First-principles data

1. Ag3Sn2Ge3P6 (I-43m), As_P center, in the growth limit that most favours this defect: r2SCAN with HSE06 band edges formation energy with Fermi level in mid gap -0.02 eV
2. Lu3B5O12 (Pmna), N_O center, 4g site at (0.25, 0.66, 0.25), under growth conditions most favorable to the defect: r2SCAN with HSE06 band edges (remark: further charges may be stable) formation energy with Fermi level in mid gap 1.35 eV
3. Ag2MgSnS4 (P-42m), Sr_Ag center, in the growth limit that most favours this defect: r2SCAN with HSE06 band edges (remark: further charges may be stable) formation energy with Fermi level in mid gap 1.04 eV
4. brannerite-type magnesium metavanadate, Va_O center, 4i site at (0.35, 0, 0.89), under the growth conditions most favorable for the defect: r2SCAN with HSE06 band edges (remark: further charges may be stable) formation energy with Fermi level in mid gap 0.43 eV
5. BaYAgSe3 (Cmcm), Ba_Y center, in the growth limit that most favours this defect: r2SCAN+rVV10 with HSE06 band edges formation energy with Fermi level in mid gap 0.28 eV
6. GaAl2N3 (Cc), Si_Ga center, in the growth limit that most favours this defect: r2SCAN with HSE06 band edges formation energy with Fermi level in mid gap -0.35 eV
7. delta-strontium metasilicate, F_O center, 2i site at (0.13, 0.6, 0.06), under the growth conditions most favorable for the defect: r2SCAN with HSE06 band edges formation energy with Fermi level in mid gap 0.03 eV
8. iridium disulfide (Pnma), F_S center, 4c site at fractional coordinates (0.49, 0.25, 0.72), growth optimized for forming this defect: r2SCAN with HSE06 band edges formation energy with Fermi level in mid gap 0.53 eV